Simulation summary

formula  space group  method  remark  result
NbAl  I4_1/amd  PBEsol  -  unit-cell volume (16 atoms) 266.8 Å³
LuNiGa5  P4/mmm  PBEsol  -  unit-cell volume 114.4 Å³; number of formula units Z 1
α-trimagnesium dibismuthide  -  PBEsol  doubtful: the cell isn't fully relaxed  unit-cell volume (5 atoms) 144.6 Å³
CsTiF5  Immm  r²SCAN  -  volume of the conventional unit cell (Z = 2) 307.2 Å³
CuVCl4  I-4  PBE  -  conventional cell volume 351.0 Å³; number of atoms in the cell 12
C2H7N3Se2  P-1  rVV10  -  unit cell volume 298.8 Å³; number of atoms in the cell 28
Sc4In2O9  P-3c1  PBE0  -  unit-cell volume (Z = 2) 359.1 Å³; volume per atom 11.97 Å³
Mn3Fe3Co2Ni4  P4/mmm  r²SCAN  -  unit cell volume (Z = 1) 143.4 Å³; volume per atom 11.95 Å³